Computed values

Within r²SCAN, monoclinic Al2Mg3O6 [C2/m] is found to have a unit cell volume of 202.6 Å³ and a number of atoms in the cell of 22.
Within Stillinger-Weber (force field), HgTe [F-43m] is found to have a volume of the conventional unit cell of 269.6 Å³, a number of formula units Z of 4 and a volume per atom of 33.70 Å³.
cubic La3MgO [Pm-3m] was studied in r2SCAN+rVV10, where its unit cell volume equals 133.1 Å³ and its number of atoms in the cell equals 5.
orthorhombic CN2Ta2W [Amm2] was studied in PET-OMAD-S (machine-learned potential), where its volume of the unit cell equals 135.0 Å³ and its number of atoms in the cell equals 12.
Ta3Nb5Pb [Imm2] was studied in r2SCAN+rVV10, where its volume of the conventional unit cell equals 334.3 Å³ and its number of formula units Z equals 2.
Within LDA, orthorhombic K2LiP [Cmcm] is found to have a conventional cell volume (16 atoms) of 419.0 Å³.
monoclinic BaO3Pd [C2/m] was studied in MACE-MPA-0 (machine-learned potential), where its unit cell volume equals 312.9 Å³ and its number of formula units Z equals 4.
Zr2Zn2Sn [Immm] was studied in r²SCAN, where its unit cell volume equals 191.5 Å³, its number of formula units Z equals 2 and its volume per atom equals 19.15 Å³.
Within r²SCAN, hexagonal Ge2Ti [P6_222] is found to have a unit cell volume of 142.2 Å³ and a number of atoms in the cell of 9.
Within EAM (force field), orthorhombic AlCoMoTi [Pmmm] (remark: doubtful: it relaxed to a cell whose proportions differ from the given one's by over 8%) is found to have a volume of the unit cell of 62.42 Å³, a number of formula units Z of 1 and a volume per atom of 15.60 Å³.
Within GGA-PBEsol, scheelite-type MoO4Sr is found to have a volume of the conventional unit cell of 344.7 Å³ and a number of atoms in the cell of 24.
Within SOGGA, tetragonal CoMo [P4/mmm] is found to have a unit cell volume (2 atoms) of 24.80 Å³.
NbWTi2O8 [Pm] was studied in LDA, where its conventional cell volume equals 128.0 Å³ and its number of atoms in the cell equals 12.
Within rMS-RPBEl, Cs3Ag2Cl2Br3 [I4/mmm] is found to have a unit-cell volume (Z = 2) of 836.1 Å³ and a volume per atom of 41.81 Å³.
hexagonal MoS8W3 [P-6m2] was studied in PET-OMAD-S+D3(BJ) (machine-learned potential), where its cell volume V equals 197.5 Å³ and its number of formula units Z equals 1.
InYAl2N4 [P3m1] was studied in GGA-PBE, where its unit cell volume equals 110.6 Å³ and its number of atoms in the cell equals 8.
tetragonal BiIO was studied in PBE+D3(BJ), where its unit-cell volume (Z = 2) equals 146.4 Å³.
tetragonal O4TaTi [P-4m2] was studied in MACE-MPA-0 (machine-learned potential), where its volume of the unit cell (Z = 1) equals 63.22 Å³.
ScPtAgIn [F-43m] was studied in MACE-MPA-0 (machine-learned potential), where its unit cell volume (16 atoms) equals 299.9 Å³ and its volume per atom equals 18.74 Å³.
Within optPBE-vdW, rhombohedral NbP2Ti [R3m] is found to have a unit cell volume (hexagonal axes) of 193.2 Å³ and a number of formula units Z of 3.
Within r²SCAN, TiNbO4 [Pca21] (remark: doubtful) is found to have a cell volume of 280.0 Å³, a number of atoms in the cell of 24 and a volume per atom of 11.67 Å³.
rhombohedral Co8MoTi3 [R3m] was studied in GGA-PBEsol, where its volume of the conventional unit cell (hexagonal axes, Z = 3) equals 419.4 Å³.
trigonal SSeZn2 [P3m1] was studied in PET-OMAD-S+D3(BJ) (machine-learned potential), where its unit-cell volume equals 322.3 Å³ and its number of formula units Z equals 4.
Within GGA-PBEsol, monoclinic Ag6Ca3Si2Sn4 [C2/m] is found to have a unit cell volume (30 atoms) of 662.9 Å³.
hexagonal Al3Ga2NiSc3 [P-62m] was studied in N12, where its volume of the conventional unit cell (Z = 1) equals 149.9 Å³.
rhombohedral ordered Cd0.6Zn0.4Se0.4Te0.6 [R3m] was studied in r²SCAN, where its unit cell volume (hexagonal axes) equals 900.5 Å³ and its number of atoms in the cell equals 30.
tetragonal BiLaSe4 [P4/nmm] was studied in r2SCAN+D4, where its cell volume equals 301.0 Å³ and its number of formula units Z equals 2.
Within r²SCAN, HfZrCO [P4/mmm] is found to have a volume of the conventional unit cell (Z = 1) of 48.89 Å³.
Within PET-OMat-S (machine-learned potential), rhombohedral BrHg2P [R3m] is found to have a volume of the unit cell (hexagonal axes) of 379.1 Å³, a number of atoms in the cell of 12 and a volume per atom of 31.59 Å³.
rhombohedral F6MgPb [R-3] was studied in r²SCAN, where its conventional cell volume (hexagonal axes, Z = 3) equals 329.3 Å³.
Ti5Mo4Ir [P4/mmm] was studied in HSE, where its cell volume (Z = 1) equals 153.2 Å³.
monoclinic C11H11ClFeSi [Cc] was studied in r2SCAN+rVV10, where its unit cell volume equals 1024 Å³ and its number of formula units Z equals 4.